Computed values

At the r2SCAN+rVV10 level, monoclinic SrCaSn3O8 (Cm) shows a unit-cell volume (Z = 2) of 370.5 Å³.
At the r2SCAN+rVV10 level, Mg2Cd3SeTe4 (R3m) shows a unit-cell volume (hexagonal axes) of 982.0 Å³ and a number of formula units Z of 3.